First-principles data

At the PET-MAD-S 1.6 (machine-learned potential) level, PbMgSeTe in R3m shows a unit cell volume (hexagonal axes) of 333.1 Å³ and a number of formula units Z of 3. At the r²SCAN+rVV10 level, yttrium indium nitride (YIn3N4) in Pm-3m shows a unit-cell volume (Z = 1) of 105.2 Å³ and a volume per atom of 13.16 Å³. According to DFT (r2SCAN), hafnium aluminum carbide (Hf3Al3C5) in P6_3/mmc has a cell volume V of 260.9 Å³ and a number of formula units Z of 2. At the DFT (r2SCAN) level, the Mg-Cd compound MgCd in Cmmm shows a cell volume V of 167.2 Å³ and a number of atoms in the cell of 8. At the DFT (LDA) level, the Th-Co-Ni-Ga compound ThCoNiGa2 in P4/nmm shows a unit-cell volume of 157.8 Å³, a number of formula units Z of 2 and a volume per atom of 15.78 Å³. At the DFT (PBE) level, phi-AgIn2 in I4/mcm shows a conventional cell volume of 284.9 Å³ and a number of atoms in the cell of 12. According to DFT (PBE), AgInSeS in I212121 has a unit-cell volume (16 atoms) of 430.3 Å³. According to r²SCAN+rVV10, indium gallium arsenide (In4GaAs5) in R3m has a volume of the unit cell (hexagonal axes) of 812.3 Å³ and a number of formula units Z of 3. According to r²SCAN+U, rubidium neodymium fluoride (RbNdF4) in R-3m has a volume of the conventional unit cell (hexagonal axes) of 330.8 Å³, a number of atoms in the cell of 18 and a volume per atom of 18.38 Å³. According to vdW-DF, 1T-FeCl2 in P-3m1 has a unit cell volume of 68.54 Å³ and a number of atoms in the cell of 3. According to DFT (PBEsol), Ca2RhGaN in P4/mmm has a volume of the conventional unit cell (5 atoms) of 91.81 Å³. At the SevenNet-0 (machine-learned potential) level, Pd4Si3Ge in Pm (remark: doubtful: it relaxed to a cell whose proportions differ from the given one's by over 8%) shows a unit-cell volume of 122.4 Å³ and a number of formula units Z of 1. At the hybrid DFT (HSE06) level, Li2CdSiS2Te2 in C2 shows a volume of the unit cell of 399.2 Å³ and a number of atoms in the cell of 16. At the PET-OMat-S+D3(BJ) (machine-learned potential) level, YAl2InN4 in Pmm2 shows a unit-cell volume of 87.57 Å³ and a number of formula units Z of 1. According to PET-OMAD-S (machine-learned potential), Hg4ZnSe5 in R3m has a volume of the unit cell (hexagonal axes, 30 atoms) of 824.3 Å³. At the r²SCAN+rVV10 level, lithium lutetium magnesium telluride (LiLuMgTe3) in R3m shows a volume of the conventional unit cell (hexagonal axes, Z = 3) of 527.9 Å³ and a volume per atom of 29.33 Å³. According to r²SCAN+U, BaFe4O4(AsO4)2 in R3m has a cell volume (hexagonal axes, 57 atoms) of 741.6 Å³. At the r²SCAN+U level, LaFeTeO6 in P312 shows a unit cell volume (Z = 1) of 122.5 Å³ and a volume per atom of 13.61 Å³. According to DFT (r2SCAN), MgLaAg2 in R-3m has a unit-cell volume (hexagonal axes) of 288.6 Å³ and a number of formula units Z of 3. According to DFT (r2SCAN), the Mo-Al compound Mo6Al7 in R-3m has a volume of the unit cell (hexagonal axes) of 577.6 Å³ and a number of formula units Z of 3. According to SevenNet-l3i5 (machine-learned potential), BaSrLa2Au4Sn4 in C2/m has a unit cell volume (24 atoms) of 692.8 Å³. At the r²SCAN+rVV10 level, UPoO in P4/nmm shows a unit cell volume (6 atoms) of 140.5 Å³. At the DFT (PBEsol) level, lithium indium gallium oxide (Li2InGaO4) in P2/m shows a unit cell volume of 79.17 Å³ and a number of formula units Z of 1. At the r²SCAN+rVV10 level, PbSb2Te4 in R-3m shows a conventional cell volume (hexagonal axes, 21 atoms) of 697.4 Å³.